{"formula": "LaAuGa6", "sg": "P4/mmm", "xc": "SOGGA11", "cell volume (Z = 1) [Å³]": 163.5, "volume per atom [Å³]": 20.44}